DFT results

Formula, Space group, System, Theory, Remark, Result
NaZr2VF11, C2/m, -, r2SCAN+U, has imaginary modes; without LO-TO splitting, highest zone-center phonon 624 cm⁻¹
LaCoZnGa2, P4/mmm, -, r2SCAN, -, magnetic moment 0.0 μB per atom
AlPO4 (aluminium orthophosphate), "P21, No. 4", -, r2SCAN, -, elastic constant (C11) 50.4 GPa; elastic constant (C12) -18.9 GPa; elastic constant (C13) -1.5 GPa; elastic constant (C22) 54.9 GPa; elastic constant (C23) 21.0 GPa; elastic constant (C33) 60.0 GPa
ZnMnSnO4, "P4122, No. 91", 600 K, r2SCAN+U, -, lattice thermal conductivity within one 100 nm grain (a) 2.3 W/(m K); lattice thermal conductivity within one 100 nm grain (b) 2.3 W/(m K); lattice thermal conductivity within one 100 nm grain (c) 2.5 W/(m K)
SrRuZn3, "C2/m, No. 12", 99Ru Mössbauer spectrum, r2SCAN, -, isomer shift against Ru metal (Ru) -0.39 mm/s; quadrupole coupling (Ru) 0.30 mm/s; field gradient Vzz (Ru) 3.81 ×10²¹ V/m²; field gradient's asymmetry (Ru) 0.81
MgZn2(AsO4)2, "P21/c, No. 14", "point defect N_O, 4e site (0.21, 0.57, 0.14)", r2SCAN with HSE06 band edges, further charges may be stable, emission width at 300 K (hole capture at charge -1) 0.65 eV
CsReCl6, "R-3, No. 148", -, r2SCAN+rVV10, -, formation energy -1.3 eV per atom
CuGaS2, Pna21, "bands: hse06, direction: fastest, kelvin: 300, field: 100, length: 50", ensemble Monte Carlo (on r2SCAN's valleys corrected by HSE06), -, maximum drift velocity of electrons 1.74 10⁷ cm/s; field at which electrons reach 90% of their maximum velocity 25 kV/cm; field at the electrons' peak velocity 35 kV/cm; fall of the electrons' velocity between the field of its maximum and twice that field 35 %; drift velocity of electrons at 100 kV/cm 0.85 10⁷ cm/s; mean energy of electrons at 100 kV/cm 0.579 eV
Bi3SbSe6, P21/m, -, r2SCAN+rVV10, -, shear modulus 10.5 GPa; Young's modulus 28.3 GPa; Poisson ratio 0.35; density 6.94 g/cm³; hydrostatic bulk modulus 30.0 GPa; universal anisotropy index 8.1
Fe3Pd2, "I4/mmm, No. 139", -, rMS-RPBEl, -, magnetic moment 1.8 μB per atom
CsSb2Br7, "P-1, No. 2", -, r2SCAN+rVV10, -, energy above hull 0.0 meV/atom; cohesive energy 2.66 eV/atom; density 4.41 g/cm³; formation energy with spin-orbit coupling -0.977 eV/atom
CuZn2Al, "Pmmn, No. 59", -, r2SCAN, -, elastic constant (C11) 112 GPa; elastic constant (C12) 77.8 GPa; elastic constant (C13) 88.6 GPa; elastic constant (C22) 228 GPa; elastic constant (C23) 58.3 GPa; elastic constant (C33) 218 GPa
orthorhombic Ni4Nb2O9, "Pbcn, No. 60", -, r2SCAN+U, -, magnetic moment 0.0 μB per atom
Sr3Fe2O4F2, I4/mmm, -, PET-OMat-S (machine-learned potential), -, shear modulus (Hill average) 35.09 GPa; Young's modulus (Hill average) 92.04 GPa; elastic constant C11 161.9 GPa; elastic constant C12 60.67 GPa; elastic constant C13 40.88 GPa; elastic constant C33 132.1 GPa
Ti6Mn3TlSn2, "Cmmm, No. 65", -, PET-OMat-S (machine-learned potential), -, lowest optical phonon at the zone centre (negative if imaginary) 70.73 cm⁻¹
Cs3BaPb2F9, "P-3m1, No. 164", -, r2SCAN shifted to the HSE06 gap + spin-orbit coupling, -, refractive index at long wavelengths 1.62; electronic permittivity 2.61; refractive index at 589 nm 1.64; birefringence at long wavelengths 0.002; birefringence at 589 nm 0.002; Abbe number 31
ScNbO4, Pnc2, "Cl on O's site, site 4c at 0.19 0.21 0.29", r2SCAN with HSE06 band edges, further charges may be stable, transition level above valence band (+1/0) 4.08 eV; transition level below conduction band (+1/0) 0.83 eV
Mn2Ru4GaGe, R-3m, -, r2SCAN, -, mean interband ε2 from 800 to 2500 nm 31
Sc2O3 glass, -, point defect Cu_i, HSE06, this method missed its lab check; a learned potential made the glass, standard deviation over sites of the vertical level above valence band (charge +2 to +1) 0.37 eV; standard deviation over sites of the vertical level above valence band (charge +1 to +2) 0.70 eV; standard deviation over sites of the vertical level above valence band (charge 0 to +1) 0.34 eV; standard deviation over sites of the vertical level above valence band (charge 0 to -1) 0.25 eV; standard deviation over sites of the vertical level above valence band (charge -1 to 0) 0.07 eV
AgInSeS, "Cc, No. 9", "neutral point defect V_Ag, Ag-rich growth conditions", r2SCAN+rVV10, -, formation energy 0.8 eV
MgRh2B2, Fddd, -, r2SCAN, -, field gradient Vzz (Mg) 1.49 ×10²¹ V/m²; field gradient's asymmetry (Mg) 0.76; quadrupole coupling size (Mg) 7.19 MHz; highest NQR line (Mg) 1.98 MHz; field gradient Vzz (Rh) 11.9 ×10²¹ V/m²; field gradient's asymmetry (Rh) 0.54
Cs4Zr3Se14, C2/c, -, r2SCAN+rVV10, -, electron mass (at 16° from the normal to the bc plane) 0.51 m_e; electron mass (at 16° from c) 17 m_e; electron mass (along b) 26 m_e
ZrTi2Si, "Cmcm, No. 63", -, r2SCAN, -, interband ε2 (0.5 eV) 44; interband ε2 (0.75 eV) 32; interband ε2 (1 eV) 30; interband ε2 (1.25 eV) 29; interband ε2 (1.5 eV) 31; interband ε2 (2 eV) 18
YAl4Sn, "F-43m, No. 216", -, r2SCAN, -, "electrons per atom (filled shells, Y 4d) 2.3; band centre from the Fermi level (filled shells, Y 4d) -1.99 eV; electrons per atom (filled shells, Al 3p) 2.1; band centre from the Fermi level (filled shells, Al 3p) -3.54 eV; electrons per atom (filled shells, Sn 5s) 1.5; band centre from the Fermi level (filled shells, Sn 5s) -6.19 eV"